Formula & Space group & Functional & Conventional cell volume [Å³] & Number of formula units Z \\
\hline
CaAgAs & P63mc, No. 186 & PET-OMAD-S (machine-learned potential) & 126.9 & 2 \\